At the r2SCAN level, NaMnF3 [No. 1] shows a unit cell volume of 525.6 Å³, a number of atoms in the cell of 40 and a volume per atom of 13.14 Å³.

According to r2SCAN, YbAgO2 [R-3m] has a unit cell volume (hexagonal axes, 12 atoms) of 189.5 Å³.

At the MACE-MPA-0 (machine-learned potential) level, CuInSn2O6 [R3] shows a unit cell volume (hexagonal axes) of 383.8 Å³, a number of atoms in the cell of 30 and a volume per atom of 12.79 Å³.

According to r2SCAN, Ag2CrO4 [No. 62] has a unit cell volume (Z = 4) of 382.2 Å³.

At the r2SCAN+D3(BJ) level, Y3Ag2Ga [P4/mmm] shows a unit cell volume of 138.1 Å³ and a number of formula units Z of 1.

According to PET-OMat-S (machine-learned potential), wurtzite HgSe [P63mc] has a unit cell volume of 123.5 Å³, a number of formula units Z of 2 and a volume per atom of 30.87 Å³.

At the WC level, CaZnSn [No. 216] shows a unit cell volume (12 atoms) of 286.4 Å³.

At the HISS level, SbRuO3 [No. 161] (remark: doubtful: it relaxed to a cell whose proportions differ from the given one's by over 8%) shows a unit cell volume (hexagonal axes, 30 atoms) of 362.9 Å³.

At the PBEsol level, CoNi3Pt4 [P1] shows a unit cell volume (8 atoms) of 103.2 Å³.

According to r2SCAN+rVV10, Nb4SbS8 [No. 51] has a unit cell volume (26 atoms) of 531.2 Å³.

According to r2SCAN, Ti2Ir3Ga2 [No. 166] has a unit cell volume (hexagonal axes) of 329.3 Å³, a number of formula units Z of 3 and a volume per atom of 15.68 Å³.

At the PET-OMAD-S (machine-learned potential) level, MgCd2Sn [P4/mmm] shows a unit cell volume of 87.75 Å³ and a number of atoms in the cell of 4.

According to AM05, α-Zr has a unit cell volume of 45.05 Å³ and a number of atoms in the cell of 2.

According to r2SCAN, Zr5FeAu2 [Fmmm] has a unit cell volume of 1288 Å³ and a number of atoms in the cell of 64.

At the AM05 level, Ag2PbO2 [No. 15] shows a unit cell volume (Z = 4) of 345.7 Å³.

According to revPBE+D3, wurtzite CuH has a unit cell volume of 29.76 Å³ and a number of formula units Z of 2.

At the RPBE level, Ba2ZrTiO6 [No. 123] shows a unit cell volume of 144.2 Å³, a number of formula units Z of 1 and a volume per atom of 14.42 Å³.

At the vdW-DF-cx level, YBiTe3 [No. 160] shows a unit cell volume (hexagonal axes, 15 atoms) of 501.1 Å³.

At the r2SCAN level, Pb4GeS4Se [No. 160] shows a unit cell volume (hexagonal axes, 30 atoms) of 778.3 Å³ and a volume per atom of 25.94 Å³.

At the HSE06 level, Ti3O3N2 [No. 71] shows a unit cell volume of 192.3 Å³ and a number of atoms in the cell of 16.

At the r2SCAN level, Zn2SiO4-I shows a unit cell volume (hexagonal axes, Z = 18) of 1564 Å³ and a volume per atom of 12.41 Å³.

According to PBEsol, CaGeO3 [R-3c] has a unit cell volume (hexagonal axes) of 425.0 Å³ and a number of atoms in the cell of 30.

At the r2SCAN level, WC-type HfS [No. 187] shows a unit cell volume (Z = 1) of 34.25 Å³.

At the HSE06 level, Ca4Ir2InGaN2 [I4/mmm] shows a unit cell volume of 390.2 Å³, a number of formula units Z of 2 and a volume per atom of 19.51 Å³.